| Formula | Space group | Case | Theory | E$_{C}$ − E$_{D}$ [eV] | Acceptor ionization energy [eV] | Deepest defect level measured from the nearest band edge [eV] | Formation energy of H_i⁺ at the VBM [eV] |
|---|---|---|---|---|---|---|---|
| Sb$_{2}$OF$_{8}$ | C2/c | $\mathrm{H_{i}}$ | r2SCAN+rVV10, against HSE06's band edges | 1.13 | 4.03 | 1.13 | -3.21 |